Computed values

Calculations on LaGaAsBi in C2221 (under 1 GPa) with r2SCAN meta-GGA yield a maximum first-shell bond length around lanthanum of 3.488 Å and a ΔV/V_0 of -1.500 %.